| compound | symmetry | theory | result |
|---|---|---|---|
| RaAg2Tl | Cmcm, orthorhombic | r²SCAN | unit cell volume 489.1 Å³; number of formula units Z 4; volume per atom 30.57 Å³ |
| Lu(BF4)F2 | P-4m2, tetragonal | r²SCAN | unit cell volume 114.3 Å³; number of atoms in the cell 8 |